Computed values

PBEsol predicts that chalcopyrite MgSiP₂ has a volume of the conventional unit cell (16 atoms) of 331.4 Å³ and a volume per atom of 20.71 Å³.

PBEsol gives orthorhombic Co₃Ru₃Ni₂ (#25) a cell volume V of 90.94 Å³ and a number of formula units Z of 1.

HSE06 predicts that tetragonal HfMn₂Sb₂ (#139) has a conventional cell volume (Z = 2) of 214.6 Å³.

optB88-vdW predicts that BaSrHfZrO6 (Pmmm) has a conventional cell volume of 146.1 Å³, a number of atoms in the cell of 10 and a volume per atom of 14.61 Å³.

PBEsol gives orthorhombic B₃AlNP₃ (#38) a unit cell volume of 186.9 Å³ and a number of atoms in the cell of 16.

PBEsol gives tetragonal Ca₂HgGe (#139) a unit cell volume (8 atoms) of 196.3 Å³.

PBEsol gives tetragonal KBiNb₂O₆ (#123) a volume of the conventional unit cell of 132.1 Å³, a number of formula units Z of 1 and a volume per atom of 13.21 Å³.

PET-MAD-S 1.6 (machine-learned potential) predicts that orthorhombic CsYHgSe₃ (#63) has a unit cell volume of 770.5 Å³ and a number of formula units Z of 4.

PBEsol gives rhombohedral In₂SbCl (#166) a unit-cell volume (hexagonal axes, 12 atoms) of 341.8 Å³.

PET-MAD-S 1.6 (machine-learned potential) predicts that trigonal ordered MgS₀.₅Se₀.₅ (#156) has a unit-cell volume (4 atoms) of 97.97 Å³ and a volume per atom of 24.49 Å³.

LDA predicts that tetragonal LiAgAl₂Se₄ (#82) has a unit-cell volume (Z = 2) of 363.6 Å³.

r2SCAN+rVV10 predicts that MgZn4Se5 (P3m1) has a unit cell volume of 462.8 Å³ and a number of formula units Z of 2.

r2SCAN predicts that cubic ScVOs₂ (#225) has a cell volume (Z = 4) of 236.5 Å³.

r2SCAN gives trigonal CaSb₄Te₇ (#164) a conventional cell volume of 408.7 Å³ and a number of formula units Z of 1.

r2SCAN gives rhombohedral ordered ZnSe₀.₂Te₀.₈ (#160) a unit cell volume (hexagonal axes) of 821.7 Å³, a number of atoms in the cell of 30 and a volume per atom of 27.39 Å³.

r2SCAN gives rhombohedral Hf₂CrN (#166) a cell volume V (hexagonal axes) of 192.7 Å³ and a number of formula units Z of 3.